Computed values

According to r2SCAN meta-GGA, Sc4SnSe3 (space group I4/mmm) (remark: metallic, and in good metals electrons carry most of the heat) has a Pugh ratio (K/G) of 1.62, a longitudinal acoustic velocity of 5.32 km/s, a shear wave velocity of 3.10 km/s, a Debye-averaged speed of sound of 3.44 km/s, a Θ_D of 367 K and a lower limit of lattice thermal conductivity of 0.82 W m⁻¹ K⁻¹.